Calculated properties

Formula & Symmetry & Theory & Result \\
\hline
orthorhombic intermetallic LaAgAl & Pnma & r2SCAN & unit-cell volume (12 atoms) 285.8 Å³ \\
C4H4I2ZnN2 & Imma & rVV10 & unit-cell volume (Z = 4) 780.5 Å³ \\
rhombohedral ordered Hf$_{0.5}$Ti$_{0.5}$O & R-3m & PBEsol & unit-cell volume (hexagonal axes, 12 atoms) 125.5 Å³; volume per atom 10.46 Å³ \\
trigonal Zn$_2$SnGeW$_2$O$_{12}$ & P-3 & r2SCAN & unit-cell volume 192.0 Å³; number of atoms in the cell 18 \\
Th2Re3Al & P63/mmc & r2SCAN & unit-cell volume 237.4 Å³; number of atoms in the cell 12; volume per atom 19.78 Å³ \\
trigonal Cd$_4$Zn$_2$S$_3$Se$_3$ & P3m1 & PBEsol & unit-cell volume (Z = 1) 293.3 Å³ \\
tetragonal intermetallic SrZn$_4$Sn$_3$ & P4/mmm & r2SCAN & unit-cell volume (8 atoms) 187.5 Å³ \\
orthorhombic KFe$_4$As$_4$ (potassium iron arsenide) & Cmmm & r2SCAN+rVV10 & unit-cell volume 409.1 Å³; number of formula units Z 2 \\